Calculated properties

DFT-HSE06 predicts that BaInPt2 [R-3m, #166] has a softest optical mode frequency at q = 0 (negative if unstable) of 54.57 cm^-1.
DFT-r2SCAN predicts that BaO2S2SrZn2 [P3m1, #156] has a softest optical mode frequency at q = 0 (negative if unstable) of 55.42 cm^-1, a one-third of the trace of the high-frequency dielectric tensor of 4.498, a mean long-wavelength refractive index of 2.121 and a birefringence Δn (ne − no) of -0.189.